## monoclinic Ag2CdSiSe2S2 (C2, #5)
DFT-r2SCAN results
C_v(50 K): 77.6 J/(mol K)
C_v(100 K): 126.4 J/(mol K)
C_v(200 K): 168.8 J/(mol K)
C_v(298 K): 183.2 J/(mol K)
C_v(600 K): 195.2 J/(mol K)
C_v(1000 K): 197.6 J/(mol K)

## tetragonal InGeSbO6 (P42nm, #102)
DFT-r2SCAN results
C_v(50 K): 17.1 J/(mol K)
C_v(100 K): 58.5 J/(mol K)
C_v(200 K): 124.2 J/(mol K)
C_v(298 K): 162.9 J/(mol K)
C_v(600 K): 205.2 J/(mol K)
C_v(1000 K): 216.9 J/(mol K)

## tetragonal KNaNdTaO5 (P4/nmm, #129)
DFT-r2SCAN results
C_v(50 K): 40.5 J/(mol K)
C_v(100 K): 92.7 J/(mol K)
C_v(200 K): 153.0 J/(mol K)
C_v(298 K): 181.8 J/(mol K)
C_v(600 K): 211.5 J/(mol K)
C_v(1000 K): 219.6 J/(mol K)

## orthorhombic CaZnGeO4 (Cmcm, #63)
DFT-r2SCAN results
C_v(50 K): 21.0 J/(mol K)
C_v(100 K): 56.7 J/(mol K)
C_v(200 K): 107.1 J/(mol K)
C_v(298 K): 133.0 J/(mol K)
C_v(600 K): 161.7 J/(mol K)
C_v(1000 K): 169.4 J/(mol K)

## pyrochlore holmium stannate (Ho2Sn2O7)
DFT-r2SCAN results
C_v(50 K): 37 J/(mol K)
C_v(100 K): 94 J/(mol K)
C_v(200 K): 172 J/(mol K)
C_v(298 K): 212 J/(mol K)
C_v(600 K): 255 J/(mol K)
C_v(1000 K): 267 J/(mol K)

## orthorhombic AgNbS3 (Cmcm, #63)
DFT-r2SCAN results
C_v(50 K): 28.5 J/(mol K)
C_v(100 K): 61.0 J/(mol K)
C_v(200 K): 99.0 J/(mol K)
C_v(298 K): 111.5 J/(mol K)
C_v(600 K): 121.0 J/(mol K)
C_v(1000 K): 123.5 J/(mol K)

## orthorhombic Li5ReN4 (Pmmn, #59)
DFT-r2SCAN results
C_v(50 K): 14 J/(mol K)
C_v(100 K): 50 J/(mol K)
C_v(200 K): 128 J/(mol K)
C_v(298 K): 174 J/(mol K)
C_v(600 K): 225 J/(mol K)
C_v(1000 K): 240 J/(mol K)

## A15 Mo3Ge
DFT-r2SCAN results
C_v(50 K): 16.0 J/(mol K)
C_v(100 K): 54.0 J/(mol K)
C_v(200 K): 84.0 J/(mol K)
C_v(298 K): 92.4 J/(mol K)
C_v(600 K): 98.0 J/(mol K)
C_v(1000 K): 99.2 J/(mol K)

## tetragonal LaRuGe3 (I4mm, #107)
DFT-r2SCAN results
C_v(50 K): 42.5 J/(mol K)
C_v(100 K): 85.0 J/(mol K)
C_v(200 K): 111.5 J/(mol K)
C_v(298 K): 118.5 J/(mol K)
C_v(600 K): 123.0 J/(mol K)
C_v(1000 K): 124.0 J/(mol K)

## orthorhombic Sr2Al6O11 (Pnnm, #58)
DFT-r2SCAN results
C_v(50 K): 40 J/(mol K)
C_v(100 K): 110 J/(mol K)
C_v(200 K): 239 J/(mol K)
C_v(298 K): 323 J/(mol K)
C_v(600 K): 422 J/(mol K)
C_v(1000 K): 454 J/(mol K)

## trigonal La6Al2GeS14 (P3, #143)
DFT-r2SCAN results
C_v(50 K): 138 J/(mol K)
C_v(100 K): 315 J/(mol K)
C_v(200 K): 472 J/(mol K)
C_v(298 K): 522 J/(mol K)
C_v(600 K): 559 J/(mol K)
C_v(1000 K): 568 J/(mol K)

## BaTiTeO6 (P-31c)
DFT-r2SCAN results
C_v(50 K): 34.2 J/(mol K)
C_v(100 K): 72.0 J/(mol K)
C_v(200 K): 131.4 J/(mol K)
C_v(298 K): 167.4 J/(mol K)
C_v(600 K): 206.1 J/(mol K)
C_v(1000 K): 217.8 J/(mol K)

## orthorhombic Ba2Cu2O5 (Pna21, #33)
DFT-r2SCAN results
C_v(50 K): 45.9 J/(mol K)
C_v(100 K): 93.6 J/(mol K)
C_v(200 K): 151.2 J/(mol K)
C_v(298 K): 180.9 J/(mol K)
C_v(600 K): 211.5 J/(mol K)
C_v(1000 K): 219.6 J/(mol K)

## Pb2Cu(OH)4Cl2 (P4mm)
r2SCAN+rVV10 results
C_v(50 K): 69 J/(mol K)
C_v(100 K): 126 J/(mol K)
C_v(200 K): 190 J/(mol K)
C_v(298 K): 226 J/(mol K)
C_v(600 K): 269 J/(mol K)
C_v(1000 K): 287 J/(mol K)

## Sc3SbTe3 (I4132)
r2SCAN+rVV10 results
C_v(50 K): 66.5 J/(mol K)
C_v(100 K): 124.6 J/(mol K)
C_v(200 K): 158.9 J/(mol K)
C_v(298 K): 167.3 J/(mol K)
C_v(600 K): 172.9 J/(mol K)
C_v(1000 K): 173.6 J/(mol K)

## Ba3CoNb2O9 (P-3m1)
r2SCAN+U results
C_v(50 K): 60 J/(mol K)
C_v(100 K): 152 J/(mol K)
C_v(200 K): 258 J/(mol K)
C_v(298 K): 306 J/(mol K)
C_v(600 K): 354 J/(mol K)
C_v(1000 K): 366 J/(mol K)

## rhombohedral Ni2FeTaO6 (R3, #146)
r2SCAN+U results
C_v(50 K): 21 J/(mol K)
C_v(100 K): 72 J/(mol K)
C_v(200 K): 151 J/(mol K)
C_v(298 K): 192 J/(mol K)
C_v(600 K): 232 J/(mol K)
C_v(1000 K): 243 J/(mol K)

## triclinic In2(N2H6)F8·2H2O (P-1, #2)
r2SCAN+rVV10 results
C_v(50 K): 65 J/(mol K)
C_v(100 K): 151 J/(mol K)
C_v(200 K): 264 J/(mol K)
C_v(298 K): 324 J/(mol K)
C_v(600 K): 422 J/(mol K)
C_v(1000 K): 492 J/(mol K)

## trigonal Ti6O (P-31m, #162)
DFT-r2SCAN results
C_v(50 K): 20.3 J/(mol K)
C_v(100 K): 74.9 J/(mol K)
C_v(200 K): 132.3 J/(mol K)
C_v(298 K): 152.6 J/(mol K)
C_v(600 K): 168.7 J/(mol K)
C_v(1000 K): 172.2 J/(mol K)

## BSeF (P3m1)
r2SCAN+rVV10 results
C_v(50 K): 12.6 J/(mol K)
C_v(100 K): 27.6 J/(mol K)
C_v(200 K): 45.9 J/(mol K)
C_v(298 K): 55.2 J/(mol K)
C_v(600 K): 67.2 J/(mol K)
C_v(1000 K): 71.7 J/(mol K)

## 4H-niobium diselenide (NbSe2)
r2SCAN+rVV10 results
C_v(50 K): 18.3 J/(mol K)
C_v(100 K): 45.0 J/(mol K)
C_v(200 K): 64.8 J/(mol K)
C_v(298 K): 69.9 J/(mol K)
C_v(600 K): 73.5 J/(mol K)
C_v(1000 K): 74.4 J/(mol K)
lab value: NbSe2 (P63/mmc): heat capacity = 73.52 J/(mol K) (298.15 K)

## Sr4FeNbO8 (Cmmm)
r2SCAN+U results
C_v(50 K): 63 J/(mol K)
C_v(100 K): 151 J/(mol K)
C_v(200 K): 248 J/(mol K)
C_v(298 K): 290 J/(mol K)
C_v(600 K): 332 J/(mol K)
C_v(1000 K): 343 J/(mol K)

## monoclinic C4H8Cl2CoO2 (C2/c, #15)
r2SCAN+rVV10 results
C_v(50 K): 37 J/(mol K)
C_v(100 K): 87 J/(mol K)
C_v(200 K): 138 J/(mol K)
C_v(298 K): 175 J/(mol K)
C_v(600 K): 265 J/(mol K)
C_v(1000 K): 332 J/(mol K)

## orthorhombic La2CuInS5 (Pnma, #62)
DFT-r2SCAN results
C_v(50 K): 64.8 J/(mol K)
C_v(100 K): 135.9 J/(mol K)
C_v(200 K): 193.5 J/(mol K)
C_v(298 K): 208.8 J/(mol K)
C_v(600 K): 220.5 J/(mol K)
C_v(1000 K): 223.2 J/(mol K)

## Cu2Ga2Se3S (C2)
DFT-r2SCAN results
C_v(50 K): 62.4 J/(mol K)
C_v(100 K): 124.8 J/(mol K)
C_v(200 K): 172.8 J/(mol K)
C_v(298 K): 186.4 J/(mol K)
C_v(600 K): 196.0 J/(mol K)
C_v(1000 K): 198.4 J/(mol K)

## half-Heusler LuPtSb (F-43m, #216)
DFT-r2SCAN results
C_v(50 K): 32.4 J/(mol K)
C_v(100 K): 58.5 J/(mol K)
C_v(200 K): 70.2 J/(mol K)
C_v(298 K): 72.6 J/(mol K)
C_v(600 K): 74.4 J/(mol K)
C_v(1000 K): 74.7 J/(mol K)

## cubic LaIn3 (Pm-3m, #221)
DFT-r2SCAN results
C_v(50 K): 59.2 J/(mol K)
C_v(100 K): 86.0 J/(mol K)
C_v(200 K): 96.0 J/(mol K)
C_v(298 K): 98.0 J/(mol K)
C_v(600 K): 99.2 J/(mol K)
C_v(1000 K): 99.6 J/(mol K)

## Ba2SrBiO6 (P21/c)
DFT-r2SCAN results
C_v(50 K): 69 J/(mol K)
C_v(100 K): 134 J/(mol K)
C_v(200 K): 194 J/(mol K)
C_v(298 K): 219 J/(mol K)
C_v(600 K): 241 J/(mol K)
C_v(1000 K): 246 J/(mol K)

## orthorhombic Lu(SeO3)Cl (Pnma, #62)
DFT-r2SCAN results
C_v(50 K): 34.2 J/(mol K)
C_v(100 K): 69.0 J/(mol K)
C_v(200 K): 103.2 J/(mol K)
C_v(298 K): 120.0 J/(mol K)
C_v(600 K): 139.8 J/(mol K)
C_v(1000 K): 145.8 J/(mol K)

## orthorhombic Ba2FeS3 (Pnma, #62)
r2SCAN+rVV10 results
C_v(50 K): 48.6 J/(mol K)
C_v(100 K): 96.6 J/(mol K)
C_v(200 K): 131.4 J/(mol K)
C_v(298 K): 141.0 J/(mol K)
C_v(600 K): 147.6 J/(mol K)
C_v(1000 K): 148.8 J/(mol K)

## monoclinic BaCuS3 (P21, #4)
r2SCAN+rVV10 results
C_v(50 K): 40.0 J/(mol K)
C_v(100 K): 76.5 J/(mol K)
C_v(200 K): 105.5 J/(mol K)
C_v(298 K): 115.0 J/(mol K)
C_v(600 K): 122.0 J/(mol K)
C_v(1000 K): 124.0 J/(mol K)

## triclinic Mn4Al11
DFT-r2SCAN results
C_v(50 K): 36 J/(mol K)
C_v(100 K): 146 J/(mol K)
C_v(200 K): 279 J/(mol K)
C_v(298 K): 326 J/(mol K)
C_v(600 K): 362 J/(mol K)
C_v(1000 K): 369 J/(mol K)